Computed values

* triclinic C₁₆H₁₂FIO₃S (P-1, No. 2): r²SCAN+rVV10 cell volume V 731.7 Å³, number of formula units Z 2, volume per atom 10.76 Å³
* cubic SiF₄ (I-43m, No. 217): HSE06+D3 (remark: doubtful: two programs disagree under rVV10) unit cell volume (10 atoms) 159.6 Å³
* tetragonal BiSbO₄ (I4₁/a, No. 88): r²SCAN+D3(BJ) unit cell volume (Z = 4) 323.4 Å³
* trigonal Be₂SrAs₂ (P-3m1, No. 164): SOGGA cell volume (5 atoms) 92.78 Å³
* trigonal AlBP₂ (P3m1, No. 156): GGA-PBE unit cell volume 64.68 Å³, number of atoms in the cell 4
* hexagonal Ti₄InSnN₂ (P-6m2, No. 187): r²SCAN volume of the conventional unit cell 114.4 Å³, number of formula units Z 1
* orthorhombic Sr₃Ti₂O₆ (Immm, No. 71): r²SCAN+U unit-cell volume (Z = 2) 310.6 Å³, volume per atom 14.12 Å³
* tetragonal CeRu₂Ag (P4/mmm, No. 123): GGA-PBE cell volume 143.2 Å³, number of formula units Z 2
* cubic CaH₂ (Fm-3m, No. 225): r²SCAN+D3(BJ) unit-cell volume (12 atoms) 156.7 Å³
* LiFeHf2O6 (R3): HSE unit cell volume (hexagonal axes, Z = 3) 341.5 Å³
* orthorhombic NiCuZn₂ (Pmmm, No. 47): PET-OMat-S (machine-learned potential) volume of the unit cell (Z = 1) 49.87 Å³
* hexagonal ZrMoN₂ (P-6m2, No. 187): GGA-PBEsol unit cell volume (Z = 1) 43.40 Å³, volume per atom 10.85 Å³